| Compound | Symmetry | Theory | Result |
|---|---|---|---|
| rhombohedral Li2BiIO6 | R-3, rhombohedral | r2SCAN | formation energy per atom -1.21 eV per atom |
| monoclinic NaCl2F8 | C2/c, monoclinic | r2SCAN shifted to the HSE06 gap | n(589 nm) at 26° from the a axis 0.01; refractive index n along [010] at λ = 589 nm 1.97; index of refraction at 589 nm for light polarized 35° from the c-axis 1.99 |